{"formula": "RhLuGe", "sg": "Pnma", "xc": "r2SCAN meta-GGA", "V_zz at the Ge nucleus [×10²¹ V/m²]": 3.92, "electric field gradient asymmetry η at the germanium nucleus": 0.58, "absolute value of the nuclear quadrupole coupling constant of germanium [MHz]": 18.6, "highest nuclear quadrupole resonance frequency of germanium [MHz]": 3.01}
{"formula": "Mn4GaAlC2", "sg": "P-6m2", "xc": "r2SCAN meta-GGA", "V_zz at the Ga nucleus [×10²¹ V/m²]": -9.83, "electric field gradient asymmetry η at the gallium nucleus": 0.00, "absolute value of the nuclear quadrupole coupling constant of gallium [MHz]": 40.6, "highest nuclear quadrupole resonance frequency of gallium [MHz]": 20.3, "V_zz at the Al nucleus [×10²¹ V/m²]": -2.64, "electric field gradient asymmetry η at the aluminum nucleus": 0.00}
{"formula": "CuPdPt2O6", "sg": "Cmmm", "xc": "r2SCAN+U", "V_zz at the Cu nucleus [×10²¹ V/m²]": -22.5, "electric field gradient asymmetry η at the copper nucleus": 0.09, "absolute value of the nuclear quadrupole coupling constant of copper [MHz]": 120, "highest nuclear quadrupole resonance frequency of copper [MHz]": 59.9}
{"formula": "LuOs3B2", "sg": "P6/mmm", "xc": "r2SCAN meta-GGA", "V_zz at the Lu nucleus [×10²¹ V/m²]": 12.6, "electric field gradient asymmetry η at the lutetium nucleus": 0.00, "absolute value of the nuclear quadrupole coupling constant of lutetium [MHz]": 1067, "highest nuclear quadrupole resonance frequency of lutetium [MHz]": 229, "electric field gradient asymmetry η at the boron nucleus": 0.00}
{"formula": "FeVB4", "sg": "P6/mmm", "xc": "r2SCAN meta-GGA", "V_zz at the V nucleus [×10²¹ V/m²]": 1.60, "electric field gradient asymmetry η at the vanadium nucleus": 0.48, "absolute value of the nuclear quadrupole coupling constant of vanadium [MHz]": 2.02, "highest nuclear quadrupole resonance frequency of vanadium [MHz]": 0.422, "V_zz at the Fe nucleus [×10²¹ V/m²]": 5.98, "electric field gradient asymmetry η at the iron nucleus": 0.67}
{"formula": "Sr2MnAlSe5", "sg": "Cmc21", "xc": "r2SCAN+rVV10", "V_zz at the Mn nucleus [×10²¹ V/m²]": -1.08, "electric field gradient asymmetry η at the manganese nucleus": 0.57, "absolute value of the nuclear quadrupole coupling constant of manganese [MHz]": 8.58, "highest nuclear quadrupole resonance frequency of manganese [MHz]": 2.44, "V_zz at the Al nucleus [×10²¹ V/m²]": -1.37, "electric field gradient asymmetry η at the aluminum nucleus": 0.49}
{"formula": "AlAu6Hf", "sg": "C2/m", "xc": "r2SCAN meta-GGA", "V_zz at the Hf nucleus [×10²¹ V/m²]": 5.83, "absolute value of the nuclear quadrupole coupling constant of hafnium [MHz]": 475, "highest nuclear quadrupole resonance frequency of hafnium [MHz]": 96.8, "V_zz at the Al nucleus [×10²¹ V/m²]": 1.33, "electric field gradient asymmetry η at the aluminum nucleus": 0.86}
{"formula": "ZnCdTeSe", "sg": "R3m", "xc": "r2SCAN+rVV10", "V_zz at the Cd nucleus [×10²¹ V/m²]": 0.154, "electric field gradient asymmetry η at the cadmium nucleus": 0.00, "V_zz at the Zn nucleus [×10²¹ V/m²]": -0.74, "electric field gradient asymmetry η at the zinc nucleus": 0.00, "absolute value of the nuclear quadrupole coupling constant of zinc [MHz]": 2.17, "highest nuclear quadrupole resonance frequency of zinc [MHz]": 0.652}
{"formula": "InRuNb6", "sg": "Pm-3", "xc": "r2SCAN meta-GGA", "V_zz at the Nb nucleus [×10²¹ V/m²]": 9.58, "electric field gradient asymmetry η at the niobium nucleus": 0.93, "absolute value of the nuclear quadrupole coupling constant of niobium [MHz]": 74.1, "highest nuclear quadrupole resonance frequency of niobium [MHz]": 11.4, "V_zz at the Ru nucleus [×10²¹ V/m²]": 0.00, "V_zz at the In nucleus [×10²¹ V/m²]": 0.00}
{"formula": "MgLuRbS3", "sg": "Cmcm", "xc": "r2SCAN+rVV10", "V_zz at the Rb nucleus [×10²¹ V/m²]": 2.65, "electric field gradient asymmetry η at the rubidium nucleus": 0.30, "absolute value of the nuclear quadrupole coupling constant of rubidium [MHz]": 8.54, "highest nuclear quadrupole resonance frequency of rubidium [MHz]": 4.34, "V_zz at the Lu nucleus [×10²¹ V/m²]": 11.7, "electric field gradient asymmetry η at the lutetium nucleus": 0.53}
{"formula": "Al4CuMg", "sg": "Cmcm", "xc": "r2SCAN meta-GGA", "V_zz at the Mg nucleus [×10²¹ V/m²]": 1.30, "electric field gradient asymmetry η at the magnesium nucleus": 0.72, "absolute value of the nuclear quadrupole coupling constant of magnesium [MHz]": 6.27, "highest nuclear quadrupole resonance frequency of magnesium [MHz]": 1.74, "V_zz at the Cu nucleus [×10²¹ V/m²]": 0.94, "electric field gradient asymmetry η at the copper nucleus": 0.00}
{"formula": "Au3Ag", "sg": "I4/mmm", "xc": "r2SCAN meta-GGA", "V_zz at the Ag nucleus [×10²¹ V/m²]": -0.36, "electric field gradient asymmetry η at the silver nucleus": 0.00}
{"formula": "VRaSi2O7", "sg": "I4/mmm", "xc": "r2SCAN+U", "V_zz at the Ra nucleus [×10²¹ V/m²]": 5.51, "electric field gradient asymmetry η at the radium nucleus": 0.00, "V_zz at the V nucleus [×10²¹ V/m²]": 11.0, "electric field gradient asymmetry η at the vanadium nucleus": 0.00, "absolute value of the nuclear quadrupole coupling constant of vanadium [MHz]": 13.9, "highest nuclear quadrupole resonance frequency of vanadium [MHz]": 2.97}
{"formula": "HfTi3Si4", "sg": "Pm", "xc": "r2SCAN meta-GGA", "V_zz at the Hf nucleus [×10²¹ V/m²]": -5.33, "electric field gradient asymmetry η at the hafnium nucleus": 0.26, "absolute value of the nuclear quadrupole coupling constant of hafnium [MHz]": 434, "highest nuclear quadrupole resonance frequency of hafnium [MHz]": 92.4}
{"formula": "Ca4LaPd5", "sg": "P4/mmm", "xc": "r2SCAN meta-GGA", "V_zz at the La nucleus [×10²¹ V/m²]": -6.20, "electric field gradient asymmetry η at the lanthanum nucleus": 0.00, "absolute value of the nuclear quadrupole coupling constant of lanthanum [MHz]": 30.9, "highest nuclear quadrupole resonance frequency of lanthanum [MHz]": 6.62}
{"formula": "Mn3MoN", "sg": "Pm-3m", "xc": "r2SCAN meta-GGA", "V_zz at the Mo nucleus [×10²¹ V/m²]": 1.50, "electric field gradient asymmetry η at the molybdenum nucleus": 0.00, "absolute value of the nuclear quadrupole coupling constant of molybdenum [MHz]": 0.800, "highest nuclear quadrupole resonance frequency of molybdenum [MHz]": 0.240, "V_zz at the Mn nucleus [×10²¹ V/m²]": -3.13, "electric field gradient asymmetry η at the manganese nucleus": 0.00}
{"formula": "SnAlBa2Se5", "sg": "Cmc2_1", "xc": "r2SCAN+rVV10", "V_zz at the Al nucleus [×10²¹ V/m²]": -1.29, "electric field gradient asymmetry η at the aluminum nucleus": 0.53, "absolute value of the nuclear quadrupole coupling constant of aluminum [MHz]": 4.57, "highest nuclear quadrupole resonance frequency of aluminum [MHz]": 1.31, "V_zz at the Sn nucleus [×10²¹ V/m²]": -5.19, "electric field gradient asymmetry η at the tin nucleus": 0.41}
{"formula": "Sn3Sc10As3", "sg": "P-62m", "xc": "r2SCAN meta-GGA", "V_zz at the Sn nucleus [×10²¹ V/m²]": 11.0, "electric field gradient asymmetry η at the tin nucleus": 0.08, "V_zz at the As nucleus [×10²¹ V/m²]": 5.49, "electric field gradient asymmetry η at the arsenic nucleus": 0.06, "absolute value of the nuclear quadrupole coupling constant of arsenic [MHz]": 41.3, "highest nuclear quadrupole resonance frequency of arsenic [MHz]": 20.7}
{"formula": "Pd6ScY", "sg": "P4/mmm", "xc": "r2SCAN meta-GGA", "V_zz at the Y nucleus [×10²¹ V/m²]": 0.09, "electric field gradient asymmetry η at the yttrium nucleus": 0.00, "V_zz at the Sc nucleus [×10²¹ V/m²]": -0.14, "electric field gradient asymmetry η at the scandium nucleus": 0.00, "absolute value of the nuclear quadrupole coupling constant of scandium [MHz]": 0.735, "highest nuclear quadrupole resonance frequency of scandium [MHz]": 0.157}
{"formula": "Pd2Co7La3", "sg": "R-3m", "xc": "r2SCAN meta-GGA", "V_zz at the Pd nucleus [×10²¹ V/m²]": -9.72, "electric field gradient asymmetry η at the palladium nucleus": 0.00, "absolute value of the nuclear quadrupole coupling constant of palladium [MHz]": 155, "highest nuclear quadrupole resonance frequency of palladium [MHz]": 46.6}
{"formula": "MgGaAlTe4", "sg": "I-4", "xc": "r2SCAN+rVV10", "V_zz at the Te nucleus [×10²¹ V/m²]": -28.6, "electric field gradient asymmetry η at the tellurium nucleus": 0.88}
{"formula": "Zn11La", "sg": "I4_1/amd", "xc": "r2SCAN meta-GGA", "V_zz at the La nucleus [×10²¹ V/m²]": -0.92, "electric field gradient asymmetry η at the lanthanum nucleus": 0.00, "absolute value of the nuclear quadrupole coupling constant of lanthanum [MHz]": 4.56, "highest nuclear quadrupole resonance frequency of lanthanum [MHz]": 0.978}
{"formula": "InZnSb", "sg": "Pnma", "xc": "r2SCAN+rVV10", "V_zz at the Zn nucleus [×10²¹ V/m²]": 3.09, "electric field gradient asymmetry η at the zinc nucleus": 0.08, "absolute value of the nuclear quadrupole coupling constant of zinc [MHz]": 9.10, "highest nuclear quadrupole resonance frequency of zinc [MHz]": 2.73, "V_zz at the In nucleus [×10²¹ V/m²]": -4.32, "electric field gradient asymmetry η at the indium nucleus": 0.64}
{"formula": "GaRu5Mg2P2", "sg": "P4/mbm", "xc": "r2SCAN meta-GGA", "V_zz at the Mg nucleus [×10²¹ V/m²]": 0.65, "electric field gradient asymmetry η at the magnesium nucleus": 0.22, "absolute value of the nuclear quadrupole coupling constant of magnesium [MHz]": 3.12, "highest nuclear quadrupole resonance frequency of magnesium [MHz]": 0.928, "V_zz at the Ga nucleus [×10²¹ V/m²]": 4.67, "electric field gradient asymmetry η at the gallium nucleus": 0.00}